Simulation summary

With WC, we obtain for ZnSnCTe in R3m a cell volume (hexagonal axes, 12 atoms) of 261.8 Å³.

With DFT (r2SCAN), we obtain for trigonal Hg3PbSSe3 in P3m1 a unit-cell volume (8 atoms) of 247.4 Å³.

With DFT-LDA, we obtain for hexagonal Ga2NP in P-6m2 a unit-cell volume of 65.88 Å³ and a number of atoms in the cell of 4.

Calculations on tetragonal Pt3Co3FeMn in P4mm with DFT (PBEsol) yield a unit-cell volume (8 atoms) of 100.8 Å³.

Calculations on YPtGa in P-62m with DFT (r2SCAN) yield a volume of the conventional unit cell of 175.9 Å³ and a number of formula units Z of 3.

Calculations on CsCl-type LaIn in Pm-3m with DFT (r2SCAN) (remark: doubtful) yield a unit-cell volume (2 atoms) of 61.92 Å³.

Calculations on tetragonal Bi5In2Ga3 in I-4m2 with PET-OMAD-S (machine-learned potential) yield a conventional cell volume of 682.1 Å³, a number of atoms in the cell of 20 and a volume per atom of 34.10 Å³.

Calculations on cubic GaIn3N4 in P-43m with PET-OMat-S+D3(BJ) (machine-learned potential) yield a volume of the unit cell of 116.8 Å³ and a number of formula units Z of 1.

With DFT (r2SCAN), we obtain for tetragonal PtNb5Hf2 in P4/mmm a cell volume V of 147.3 Å³ and a number of atoms in the cell of 8.

Calculations on orthorhombic Sn2SeTe in Pmn21 with vdW-DF3-opt1 yield a volume of the unit cell of 232.8 Å³ and a number of atoms in the cell of 8.

Calculations on tetragonal Au2NdGe2 in I4/mmm with MACE-MPA-0 (machine-learned potential) yield a unit cell volume of 209.1 Å³ and a number of formula units Z of 2.

Calculations on trigonal SbGaP2 in P3m1 with PW91 yield a volume of the unit cell of 108.0 Å³ and a number of formula units Z of 1.

Calculations on monoclinic SnFeSr2O6 in P21/c with r2SCAN+U yield a cell volume V (20 atoms) of 248.4 Å³.

Calculations on trigonal W3TiMgN6 in P-31m with hybrid DFT (HSE06) yield a unit cell volume of 224.2 Å³, a number of formula units Z of 2 and a volume per atom of 10.19 Å³.

With r2SCAN+D3(BJ), we obtain for trigonal TiZrSe2Te2 in P-3m1 a unit-cell volume of 158.1 Å³ and a number of formula units Z of 1.

Calculations on monoclinic GaAlIn4N6 in Pm with GFN1-xTB (tight binding) yield a unit cell volume of 186.4 Å³ and a number of atoms in the cell of 12.